Simulation summary

BaAgTeF in P4/nmm was studied in PET-MAD-S 1.6+D3(BJ) (machine-learned potential), where its cell volume V (Z = 2) equals 196.1 Å³.